[r2SCAN meta-GGA] LiMg2Pt3Sb3 (space group P3m1): cell volume = 182.9 Å³, number of formula units Z = 1, volume per atom = 20.32 Å³
[DFT (PBE)] PbCd2S3 (space group Imm2): conventional cell volume (12 atoms) = 354.9 Å³, volume per atom = 29.58 Å³
[r²SCAN+D3(BJ)] SiTe2 (space group Ibam): unit cell volume (12 atoms) = 416.5 Å³
[r2SCAN meta-GGA] HgTeO3 (space group P-1): unit cell volume (20 atoms) = 318.0 Å³
[HSE06 hybrid DFT] PtRhIn2 (space group P4/mmm): volume of the conventional unit cell (4 atoms) = 67.77 Å³
[DFT (PBEsol)] HfCr3N2 (space group P4mm) (remark: doubtful): unit cell volume (6 atoms) = 64.65 Å³, volume per atom = 10.77 Å³
[HSE06 hybrid DFT] YScS3 (space group Pnma): volume of the unit cell = 424.0 Å³, number of formula units Z = 4, volume per atom = 21.20 Å³
[r2SCAN meta-GGA] Au5Zn4Ge (space group P4/mmm): unit cell volume = 161.6 Å³, number of formula units Z = 1, volume per atom = 16.16 Å³